Sc$_{4}$Mo$_{2}$Ga$_{3}$C$_{3}$ [C2/c] by DFT (r2SCAN) -> ħω_p 2.91 eV, Fermi velocity v$_{F}$ (rms) 3.64 ×10⁵ m/s, product of resistivity and mean free path 22.8 ×10⁻¹⁶ Ω m², lowest plasma frequency ω$_{p}$ 1.62 eV, largest intraband plasma frequency 3.38 eV, ρλ product along the best axis 17.3 ×10⁻¹⁶ Ω m²
tetragonal titanium dodecaberyllide by DFT (r2SCAN) -> ħω_p 5.19 eV, Fermi velocity v$_{F}$ (rms) 6.33 ×10⁵ m/s, product of resistivity and mean free path 12.3 ×10⁻¹⁶ Ω m², lowest plasma frequency ω$_{p}$ 4.37 eV, largest intraband plasma frequency 6.51 eV, ρλ product along the best axis 8.03 ×10⁻¹⁶ Ω m²
Li3ZnGa [P21/m] by DFT (r2SCAN) -> ħω_p 5.40 eV, Fermi velocity v$_{F}$ (rms) 8.52 ×10⁵ m/s, product of resistivity and mean free path 15.1 ×10⁻¹⁶ Ω m², lowest plasma frequency ω$_{p}$ 3.90 eV, largest intraband plasma frequency 6.65 eV, ρλ product along the best axis 10.2 ×10⁻¹⁶ Ω m²
Y4GeTe3 [I4/mmm] by r²SCAN+rVV10 -> ħω_p 3.92 eV, Fermi velocity v$_{F}$ (rms) 6.54 ×10⁵ m/s, product of resistivity and mean free path 21.9 ×10⁻¹⁶ Ω m², lowest plasma frequency ω$_{p}$ 3.21 eV, largest intraband plasma frequency 4.23 eV, ρλ product along the best axis 19.2 ×10⁻¹⁶ Ω m²
CaFeIrC$_{2}$ [Cm] by DFT (r2SCAN) -> ħω_p 1.91 eV, Fermi velocity v$_{F}$ (rms) 2.88 ×10⁵ m/s, product of resistivity and mean free path 41.4 ×10⁻¹⁶ Ω m², lowest plasma frequency ω$_{p}$ 1.32 eV, largest intraband plasma frequency 2.15 eV, ρλ product along the best axis 34.3 ×10⁻¹⁶ Ω m²
Ta$_{2}$NbIr [P4$_{2}$/mmc] by DFT (r2SCAN) -> ħω_p 3.94 eV, Fermi velocity v$_{F}$ (rms) 5.23 ×10⁵ m/s, product of resistivity and mean free path 17.2 ×10⁻¹⁶ Ω m², lowest plasma frequency ω$_{p}$ 3.94 eV, largest intraband plasma frequency 3.95 eV, ρλ product along the best axis 17.1 ×10⁻¹⁶ Ω m²
LaSc2Ga4 [Immm] by DFT (r2SCAN) -> ħω_p 2.95 eV, Fermi velocity v$_{F}$ (rms) 3.40 ×10⁵ m/s, product of resistivity and mean free path 21.0 ×10⁻¹⁶ Ω m², lowest plasma frequency ω$_{p}$ 2.01 eV, largest intraband plasma frequency 3.59 eV, ρλ product along the best axis 15.0 ×10⁻¹⁶ Ω m²
CrNiPd$_{4}$ [C2/m] by DFT (r2SCAN) -> ħω_p 3.55 eV, Fermi velocity v$_{F}$ (rms) 2.84 ×10⁵ m/s, product of resistivity and mean free path 13.3 ×10⁻¹⁶ Ω m², lowest plasma frequency ω$_{p}$ 3.22 eV, largest intraband plasma frequency 4.14 eV, ρλ product along the best axis 11.0 ×10⁻¹⁶ Ω m²
V$_{5}$Rh$_{4}$Pt [P4/mmm] by DFT (r2SCAN) -> ħω_p 5.35 eV, Fermi velocity v$_{F}$ (rms) 4.06 ×10⁵ m/s, product of resistivity and mean free path 7.59 ×10⁻¹⁶ Ω m², lowest plasma frequency ω$_{p}$ 4.76 eV, largest intraband plasma frequency 5.62 eV, ρλ product along the best axis 6.64 ×10⁻¹⁶ Ω m²
Sc$_{5}$ZnSn$_{3}$ [P6$_{3}$/mcm] by DFT (r2SCAN) -> ħω_p 2.62 eV, Fermi velocity v$_{F}$ (rms) 2.89 ×10⁵ m/s, product of resistivity and mean free path 21.6 ×10⁻¹⁶ Ω m², lowest plasma frequency ω$_{p}$ 2.01 eV, largest intraband plasma frequency 3.53 eV, ρλ product along the best axis 12.2 ×10⁻¹⁶ Ω m²
CoPt$_{4}$Cu [P4/mmm] by DFT (r2SCAN) -> ħω_p 6.15 eV, Fermi velocity v$_{F}$ (rms) 5.27 ×10⁵ m/s, product of resistivity and mean free path 7.41 ×10⁻¹⁶ Ω m², lowest plasma frequency ω$_{p}$ 3.63 eV, largest intraband plasma frequency 7.09 eV, ρλ product along the best axis 5.59 ×10⁻¹⁶ Ω m²
HfNiAl [P$\bar{6}$2m] by DFT (r2SCAN) -> ħω_p 3.04 eV, Fermi velocity v$_{F}$ (rms) 4.29 ×10⁵ m/s, product of resistivity and mean free path 24.1 ×10⁻¹⁶ Ω m², lowest plasma frequency ω$_{p}$ 0.99 eV, largest intraband plasma frequency 5.08 eV, ρλ product along the best axis 8.94 ×10⁻¹⁶ Ω m²
LaPd15Bi4 [P4/mmm] by DFT (r2SCAN) -> ħω_p 2.95 eV, Fermi velocity v$_{F}$ (rms) 3.27 ×10⁵ m/s, product of resistivity and mean free path 21.3 ×10⁻¹⁶ Ω m², lowest plasma frequency ω$_{p}$ 1.58 eV, largest intraband plasma frequency 3.43 eV, ρλ product along the best axis 15.9 ×10⁻¹⁶ Ω m²
La$_{3}$Pt$_{4}$Ga$_{4}$ [Immm] by DFT (r2SCAN) -> ħω_p 3.61 eV, Fermi velocity v$_{F}$ (rms) 4.68 ×10⁵ m/s, product of resistivity and mean free path 18.9 ×10⁻¹⁶ Ω m², lowest plasma frequency ω$_{p}$ 3.16 eV, largest intraband plasma frequency 4.10 eV, ρλ product along the best axis 14.8 ×10⁻¹⁶ Ω m²
ScMgHf$_{2}$ [P4mm] by DFT (r2SCAN) -> ħω_p 2.63 eV, Fermi velocity v$_{F}$ (rms) 3.02 ×10⁵ m/s, product of resistivity and mean free path 22.6 ×10⁻¹⁶ Ω m², lowest plasma frequency ω$_{p}$ 1.76 eV, largest intraband plasma frequency 2.98 eV, ρλ product along the best axis 17.5 ×10⁻¹⁶ Ω m²
Y$_{5}$Rh$_{19}$P$_{12}$ [P$\bar{6}$2m] by DFT (r2SCAN) -> ħω_p 1.49 eV, Fermi velocity v$_{F}$ (rms) 1.33 ×10⁵ m/s, product of resistivity and mean free path 32.4 ×10⁻¹⁶ Ω m², lowest plasma frequency ω$_{p}$ 0.89 eV, largest intraband plasma frequency 2.26 eV, ρλ product along the best axis 14.3 ×10⁻¹⁶ Ω m²
Nb$_{2}$Co$_{3}$Rh$_{3}$ [Pmmm] by DFT (r2SCAN) -> ħω_p 4.13 eV, Fermi velocity v$_{F}$ (rms) 4.05 ×10⁵ m/s, product of resistivity and mean free path 13.1 ×10⁻¹⁶ Ω m², lowest plasma frequency ω$_{p}$ 3.44 eV, largest intraband plasma frequency 4.44 eV, ρλ product along the best axis 11.1 ×10⁻¹⁶ Ω m²
CaHfZn$_{2}$ [P4/mmm] by DFT (r2SCAN) -> ħω_p 3.95 eV, Fermi velocity v$_{F}$ (rms) 5.72 ×10⁵ m/s, product of resistivity and mean free path 18.5 ×10⁻¹⁶ Ω m², lowest plasma frequency ω$_{p}$ 2.41 eV, largest intraband plasma frequency 4.53 eV, ρλ product along the best axis 14.3 ×10⁻¹⁶ Ω m²
PdCu4Ga4 [I4/mmm] by DFT (r2SCAN) -> ħω_p 8.07 eV, Fermi velocity v$_{F}$ (rms) 11.7 ×10⁵ m/s, product of resistivity and mean free path 9.01 ×10⁻¹⁶ Ω m², lowest plasma frequency ω$_{p}$ 8.05 eV, largest intraband plasma frequency 8.12 eV, ρλ product along the best axis 8.75 ×10⁻¹⁶ Ω m²
Sr$_{2}$Ni$_{15}$Zn$_{2}$ [R$\bar{3}$m] by DFT (r2SCAN) -> ħω_p 3.02 eV, Fermi velocity v$_{F}$ (rms) 2.08 ×10⁵ m/s, product of resistivity and mean free path 16.4 ×10⁻¹⁶ Ω m², lowest plasma frequency ω$_{p}$ 2.84 eV, largest intraband plasma frequency 3.11 eV, ρλ product along the best axis 16.3 ×10⁻¹⁶ Ω m²
Au$_{3}$Zn$_{7}$ [C2/m] by DFT (r2SCAN) -> ħω_p 8.32 eV, Fermi velocity v$_{F}$ (rms) 12.9 ×10⁵ m/s, product of resistivity and mean free path 9.66 ×10⁻¹⁶ Ω m², lowest plasma frequency ω$_{p}$ 7.91 eV, largest intraband plasma frequency 8.63 eV, ρλ product along the best axis 8.91 ×10⁻¹⁶ Ω m²
Ti$_{3}$GaC$_{2}$ MAX phase by DFT (r2SCAN) -> ħω_p 3.60 eV, Fermi velocity v$_{F}$ (rms) 4.71 ×10⁵ m/s, product of resistivity and mean free path 18.4 ×10⁻¹⁶ Ω m², lowest plasma frequency ω$_{p}$ 1.85 eV, largest intraband plasma frequency 4.21 eV, ρλ product along the best axis 13.6 ×10⁻¹⁶ Ω m²
FeNiPt$_{4}$ [Cmmm] by DFT (r2SCAN) -> ħω_p 6.30 eV, Fermi velocity v$_{F}$ (rms) 6.44 ×10⁵ m/s, product of resistivity and mean free path 9.38 ×10⁻¹⁶ Ω m², lowest plasma frequency ω$_{p}$ 5.62 eV, largest intraband plasma frequency 6.66 eV, ρλ product along the best axis 8.10 ×10⁻¹⁶ Ω m²
Y3Mg3Pt2Cu [P-62m] by DFT (r2SCAN) -> ħω_p 3.75 eV, Fermi velocity v$_{F}$ (rms) 3.96 ×10⁵ m/s, product of resistivity and mean free path 15.3 ×10⁻¹⁶ Ω m², lowest plasma frequency ω$_{p}$ 2.96 eV, largest intraband plasma frequency 4.98 eV, ρλ product along the best axis 8.62 ×10⁻¹⁶ Ω m²
Hf$_{4}$RuIr$_{3}$ [I4/mmm] by DFT (r2SCAN) -> ħω_p 4.10 eV, Fermi velocity v$_{F}$ (rms) 4.76 ×10⁵ m/s, product of resistivity and mean free path 14.9 ×10⁻¹⁶ Ω m², lowest plasma frequency ω$_{p}$ 3.79 eV, largest intraband plasma frequency 4.25 eV, ρλ product along the best axis 14.3 ×10⁻¹⁶ Ω m²
MgIn$_{2}$Ge [P4/mmm] by DFT (r2SCAN) -> ħω_p 8.95 eV, Fermi velocity v$_{F}$ (rms) 12.8 ×10⁵ m/s, product of resistivity and mean free path 8.35 ×10⁻¹⁶ Ω m², lowest plasma frequency ω$_{p}$ 8.78 eV, largest intraband plasma frequency 9.30 eV, ρλ product along the best axis 7.82 ×10⁻¹⁶ Ω m²
Ru$_{2}$CrGe [P4/mmm] by DFT (r2SCAN) -> ħω_p 2.20 eV, Fermi velocity v$_{F}$ (rms) 2.98 ×10⁵ m/s, product of resistivity and mean free path 33.8 ×10⁻¹⁶ Ω m², lowest plasma frequency ω$_{p}$ 1.67 eV, largest intraband plasma frequency 2.43 eV, ρλ product along the best axis 29.5 ×10⁻¹⁶ Ω m²
La$_{3}$YSn$_{2}$ [Ibam] by DFT (r2SCAN) -> ħω_p 2.12 eV, Fermi velocity v$_{F}$ (rms) 2.93 ×10⁵ m/s, product of resistivity and mean free path 34.3 ×10⁻¹⁶ Ω m², lowest plasma frequency ω$_{p}$ 1.77 eV, largest intraband plasma frequency 2.45 eV, ρλ product along the best axis 26.5 ×10⁻¹⁶ Ω m²
LaYPtZn [Amm2] by DFT (r2SCAN) -> ħω_p 3.55 eV, Fermi velocity v$_{F}$ (rms) 3.70 ×10⁵ m/s, product of resistivity and mean free path 15.7 ×10⁻¹⁶ Ω m², lowest plasma frequency ω$_{p}$ 2.90 eV, largest intraband plasma frequency 4.31 eV, ρλ product along the best axis 11.2 ×10⁻¹⁶ Ω m²
Ni$_{4}$Rh$_{4}$Cu [I4/mmm] by DFT (r2SCAN) -> ħω_p 4.58 eV, Fermi velocity v$_{F}$ (rms) 3.15 ×10⁵ m/s, product of resistivity and mean free path 9.54 ×10⁻¹⁶ Ω m², lowest plasma frequency ω$_{p}$ 4.41 eV, largest intraband plasma frequency 4.91 eV, ρλ product along the best axis 8.32 ×10⁻¹⁶ Ω m²
MgTiCo4 [F-43m] by DFT (r2SCAN) -> ħω_p 4.18 eV, Fermi velocity v$_{F}$ (rms) 2.72 ×10⁵ m/s, product of resistivity and mean free path 8.62 ×10⁻¹⁶ Ω m², current spin polarisation P 22 %
Mg$_{4}$Pd$_{2}$PtAg [R$\bar{3}$m] by DFT (r2SCAN) -> ħω_p 7.00 eV, Fermi velocity v$_{F}$ (rms) 9.76 ×10⁵ m/s, product of resistivity and mean free path 10.1 ×10⁻¹⁶ Ω m², lowest plasma frequency ω$_{p}$ 6.85 eV, largest intraband plasma frequency 7.07 eV, ρλ product along the best axis 9.90 ×10⁻¹⁶ Ω m²